Simulation summary

crystal	space group	method	remark	theoretical gap of one spin [eV]
AgNiTc$_{2}$O$_{8}$	C2/m	HSE	-	3.13
Ca3TbTi4O12	Pm	HSE	4f levels left out	4.57
Co$_{3}$Mn$_{3}$S$_{8}$	R$\bar{3}$m	HSE	-	1.75
Ba$_{4}$InPu$_{3}$O$_{12}$	Im$\bar{3}$m	HSE	-	5.36
YAg$_{3}$Ni$_{4}$O$_{12}$	Im$\bar{3}$	HSE	-	2.94